First-principles data

compound; space group; case; functional; result; experiment
Bi2O2(SO4); C2/c; Cl-on-O substitution, site 8f at 0.25 0.47 0.62, in the growth that favours it most; r2SCAN with HSE06 band edges; midgap formation energy 1.50 eV; -
Sr5Ga5Pb; P-6m2; -; r2SCAN; "D_calc 5.399 g/cc; mean distance to the closest neighbouring atom 3.058 angstrom; unit cell dimension a 5.788 angstrom; lattice constant c 10.54 angstrom; average of the 5 shortest interatomic distances from the Pb site 3.401 angstrom"; -
gamma-sodium ferrite; -; -; HSE06; magnitude of the largest Fe magnetic moment within atomic spheres 3.75 μ_B; NaFeO2 (β, Pna21): ordered moment = 4.2 μB (for Fe, 290 K)
Ra3CoN3; P6_3/m; -; HSE06; calculated E_gap 0.00 eV; -
ScPb; Cmcm; -; PET-OMAD-S (machine-learned potential); volume 24.5 Å³ per atom; -
Ag2BeSnSe4; I-4; neutral Be vacancy defect, Be-rich; r2SCAN+rVV10; formation energy of the unrelaxed defect 3.13 eV; -
Li6PO5F; F-43m; -; PBEsol; conduction-band effective mass 0.64 m_0; -
Zr3NbBi; C2/m; -; r2SCAN; "abs. cross section per particle volume (small sphere in water, 400–700 nm) 12 μm²/μm³; abs. cross section per particle volume (small sphere in water, 700–1350 nm) 4.2 μm²/μm³"; -
Ti4VO5; C2/m; -; r2SCAN; "shear modulus G 116 GPa; Young modulus 291 GPa"; -
ZnFe2Sb2O8(OH)2; P2_1/c; -; r2SCAN+U; formation energy -1.43 eV/atom; -
LiSr2PtN2; Pmmm; -; r2SCAN; volume 18.6 Å³ per atom; -
WO3; P21/c; O 1s core level, reference: IrO2, in space group 136; r2SCAN; "core-level-to-VBM binding energy difference 528.17 eV; binding energy shift ΔEB -1.83 eV; core-level binding energy shift due to initial-state effects -2.97 eV; BE shift due to core-hole screening 1.15 eV"; -